Computed values

Calculations on As1 Ga2 In1 P2 (space group Imm2) with r²SCAN yield a unit cell volume (12 atoms) of 273.7 Å³.